First-principles data

rhombohedral Ba2TeS (space group R-3m, No. 166)
functional: r²SCAN+rVV10
field gradient Vzz (Ba): 0.68 ×10²¹ V/m²
field gradient's asymmetry (Ba): 0.00
quadrupole coupling size (Ba): 3.85 MHz
highest NQR line (Ba): 1.93 MHz
field gradient Vzz (Te): 3.82 ×10²¹ V/m²
field gradient's asymmetry (Te): 0.00

monoclinic K2PbPuSe4 (space group P2/m, No. 10)
functional: r²SCAN+rVV10
hole mass (at 7° from a): 0.52 m_e
hole mass (along b): 1.7 m_e
hole mass (at 7° from the normal to the ab plane): 4.1 m_e